Calculated properties

BaLaNi$_{2}$P$_{2}$ (P$\bar{3}$m1, no. 164) / r2SCAN meta-GGA / EFG V$_{zz}$ (P) -2.27 ×10²¹ V/m² / EFG asymmetry parameter η at the P site 0.00
Hg$_{3}$As$_{2}$Br$_{2}$ (P$\bar{1}$, no. 2) / r2SCAN+rVV10 / average electron effective mass 0.36 m_e
AgCuInGaTe$_{4}$ (I$\bar{4}$, no. 82), F atom occupying a Te lattice site, in the growth that favours it most / r2SCAN+rVV10 with HSE06 band edges / formation energy for E$_{F}$ in the middle of the band gap 1.85 eV
Fe2GeS4 (Pnma), at 600 K / r2SCAN meta-GGA / phonon thermal conductivity along the a axis 0.94 W/m-K / κ$_{L}$,b 1.3 W/m-K / κ$_{L}$ along c 1.6 W/m-K
Tl$_{2}$Ge$_{2}$Se$_{5}$ (C2/c, no. 15) / r2SCAN+rVV10 / hole effective mass along b 0.89 m_e / hole effective mass at 7 degrees from the crystallographic c direction 1.6 m_e / hole mass 7° off the bc-plane normal 2.0 m_e
ordered CdTe$_{0.75}$Se$_{0.25}$ (R3m, no. 160) / r2SCAN and r2SCAN+rVV10 / largest electro-optic tensor element r$_{ij}$ 6.20 pm/V / maximum electro-optic figure of merit n³r 125 pm/V / maximum electro-optic figure of merit n³r/ε (ε along the field) 11.9 pm/V
NbWGeC$_{3}$ (P3m1, no. 156) / DFT (PBEsol) / incompressibility 211 GPa
ordered Ba$_{0.5}$Sr$_{0.5}$S (R$\bar{3}$m, no. 166), at 300 K / r2SCAN+rVV10 / median mean free path of heat-carrying phonons 43 nm / median speed of heat-carrying phonons 2.2 km/s / median lifetime of the phonons responsible for heat conduction 19 ps
Na$_{3}$Ni$_{2}$RuO$_{6}$ (C2/m, no. 12) / HSE06 hybrid DFT / largest unsigned sphere-projected magnetic moment among ruthenium sites 1.73 μ_B / largest unsigned sphere-projected magnetic moment among nickel sites 1.68 μ_B
Ti$_{2}$W$_{2}$Rh (I4/mmm, no. 139) / r2SCAN meta-GGA / (ρλ)_max (worst transport axis) 57.4 ×10⁻¹⁶ Ω m²
potassium stannate trihydrate (R$\bar{3}$, no. 148), at 300 K / r2SCAN meta-GGA / size of cubic forces relative to harmonic forces in per cent for classical thermal motion 21
cubic dititanium carbide, neutral C vacancy, C-rich / r2SCAN meta-GGA / formation energy E$_{f}$ 3.26 eV
Ni$_{2}$RuIr$_{2}$ (Immm, no. 71) / r2SCAN meta-GGA / Ni local moment 0.55 μ_B / Ru local moment -0.04 μ_B / Ir local moment 0.18 μ_B
LaNI (C2/m, no. 12) / HSE06 hybrid DFT / calculated energy band gap 1.28 eV
FeSb$_{4}$O$_{12}$ (P1, no. 1) / HSE06 hybrid DFT / largest unsigned sphere-projected magnetic moment among iron sites 3.97 μ_B / largest unsigned sphere-projected magnetic moment among oxygen sites 0.81 μ_B
BeInAlSe$_{4}$ (I$\bar{4}$, no. 82) / r2SCAN shifted to the HSE06 gap / calculated optical absorption onset relative to E$_{g}$ 0.05 eV / direct absorption edge (α = 10 μm⁻¹) 3.44 eV / α at 589 nm (direct transitions only) 0.00 per μm / ideal solar conversion efficiency of a 0.5 micron thick PV cell without phonon-assisted absorption 9.3 %
RTP (rubidium titanyl phosphate), Al atom occupying a Ti lattice site, site 4a at 0.25 0.76 0.82 / r2SCAN with HSE06 band edges / trap level E$_{t}$ − E$_{v}$ (+1/0) 0.96 eV / donor ionization energy (+1/0) 3.83 eV / acceptor ionization energy (0/-1) 1.34 eV / trap depth E$_{c}$ − E$_{t}$ (0/-1) 3.45 eV
Ba2Sr3Pt (Immm) / MACE-MPA-0 (machine-learned potential) / formation energy -0.35 eV/atom
LaPO$_{4}$(001) (monazite structure)–In(101) interface / r2SCAN+rVV10 (remark: this method failed a lab check: a work of adhesion's change between two substrates) / ideal work of separation (W$_{sep}$) 0.48 J/m2 / effective work of adhesion min(W$_{sep}$, 2γ_metal) 0.48 J/m2 / equilibrium contact angle 94 °
Nb$_{8}$Fe (R$\bar{3}$, no. 148), (01$\bar{1}$2) face / r2SCAN+rVV10 / surface energy σ 2.77 J/m2
HfZn$_{2}$–AlN(000$\bar{1}$) interface / r2SCAN with HSE06 band edges (remark: this method failed its lab check) / electron barrier height 2.97 eV / hole barrier height 2.64 eV
ZrAu$_{2}$Ga (Fm$\bar{3}$m, no. 225) / PBEsol+SOC / V/N 17.7 A^3/atom
Pt3AuZn8 (I4/mmm) / r2SCAN meta-GGA / unscreened free-electron (Drude) plasma energy 7.02 eV / ħω of the lowest plasmon 7.35 eV / plasmonic figure of merit −ε′/ε″ at 633 nm 1.5 / solar absorptance of an opaque sample 23 % / luminous transmittance of a 10 nm thick film 28 % / hyperbolic window width 0.00 eV
HgAs$_{2}$ (Pna2$_{1}$, no. 33) / HSE06 hybrid DFT / calculated energy band gap 0.92 eV
Pmc21 InGaN2(100) [wurtzite (11-20)] on Fm-3m K2Te(110) / r2SCAN+rVV10 with HSE06 band edges / valence band discontinuity ΔE$_{v}$ (positive if higher in InGaN$_{2}$) -0.04 eV / conduction band discontinuity ΔE$_{c}$ (positive if higher in InGaN$_{2}$) -1.22 eV
Ga3BP4 (R3m), +2% uniaxial strain along [0001], other dimensions held / DD-r2SCANH / calculated minimum vertical band gap 1.605 eV
C$_{16}$H$_{11}$BrO (Pc, no. 7) / r2SCAN+rVV10 / absolute value of eQV_zz/h at the bromine nucleus 537 MHz / highest pure quadrupole resonance frequency of bromine 269 MHz
TiO (P-62m), +4.5% biaxial strain in the (0001) plane / PBEsol+DMFT / calculated energy band gap 0.00 eV
aluminum nitride, V$_\text{N}$ migration, wurtzite, q = +3 / RPA+ on r2SCAN's orbitals (remark: not checked against measurements) / migration barrier for a nearest-neighbor hop of 3.07 Å 3.02 eV
Ba2V2O7 (P-1) / r2SCAN meta-GGA / modulus of rigidity (G) 25.1 GPa / Young modulus 66.4 GPa / lateral contraction ratio ν 0.32 / volumetric mass density 4.57 g cm⁻³ / hydrostatic bulk modulus 61.3 GPa / universal anisotropy index (5G_V/G$_{R}$ + K$_{V}$/K$_{R}$ − 6) 0.98
Sc$_{2}$InGe (P2$_{1}$/m, no. 11) / r2SCAN meta-GGA / mean ε2 over 800–2500 nm (interband only, no Drude term) 21
TiZrSnS6 (R3) / rev-vdW-DF2 (remark: doubtful: the gap is so narrow that the bands may be inverted) / direction-averaged hole mass m$_{h}$ (harmonic mean) 0.649 m_e